First-principles data

HfSiO4 (space group I41/amd), Si on Hf's site next to Si on Hf's site by PBE0 → E_b (Si_{Hf} (q = +1) + Si_{Hf} (q = +1) -> (Si_{Hf}-Si_{Hf}) (q = +2), positive = bound) 1.65 eV, E_b (Si_{Hf} (q = 0) + Si_{Hf} (q = +1) -> (Si_{Hf}-Si_{Hf}) (q = +1), positive = bound) 1.39 eV, E_b (Si_{Hf} (q = 0) + Si_{Hf} (q = 0) -> (Si_{Hf}-Si_{Hf}) (q = 0), positive = bound) 0.99 eV, E_b (Si_{Hf} (q = -1) + Si_{Hf} (q = -1) -> (Si_{Hf}-Si_{Hf}) (q = -2), positive = bound) 3.28 eV
intermetallic CaCuAg (space group P6̄m2, hexagonal) by r2SCAN → Cu quadrupolar coupling constant C_Q (absolute value) 20.3 MHz, highest Cu NQR frequency 10.1 MHz, electric field gradient (EFG) V_zz at silver nuclei 7.87 ×10²¹ V/m², electric field gradient asymmetry η at the silver nucleus 0.00
Ti2IrPt (space group Cmmm) by r2SCAN → average Bader volume of Ti 9.4 Å^3, average Bader volume of Ir 21.1 Å^3, average Bader volume of Pt 20.6 Å^3
InSnSb (space group I4mm) by PET-OMat-S (machine-learned potential) → mean atomic volume 28.6 Å3/atom
MgRu2Al2 (space group P4/mbm) by r2SCAN → electric field gradient (EFG) V_zz at magnesium nuclei 0.69 ×10²¹ V/m², electric field gradient asymmetry η at the magnesium nucleus 0.00, Mg quadrupolar coupling constant C_Q (absolute value) 3.34 MHz, highest Mg NQR frequency 1.00 MHz, electric field gradient (EFG) V_zz at ruthenium nuclei -6.92 ×10²¹ V/m², electric field gradient asymmetry η at the ruthenium nucleus 0.01
film of zinc-blende BeTe(110) on tetragonal AlInP₂(100) [zincblende (110)], fit 2 by r2SCAN+rVV10 with dielectric-dependent hybrid r2SCAN band edges (remark: not checked against measurements) → barrier height for holes going from the film to the substrate 0.32 eV, barrier height for electrons going from the substrate to the film 0.67 eV
lithium thorium antimonide Li₂ThSb₂ (space group P3̄m1, trigonal) by r2SCAN+rVV10 shifted to the HSE06 gap → calculated optical absorption onset relative to E_g 0.58 eV, direct absorption edge (α = 10 μm⁻¹) 1.51 eV, direct absorption coefficient at 589 nm 48 per μm, ideal solar cell efficiency for a 0.5 μm thick absorber with direct absorption only 15.6 %
nickel cobalt telluride Ni₂CoTe₄ (space group Imma, orthorhombic) by r2SCAN → ΔE_f -0.21 eV/atom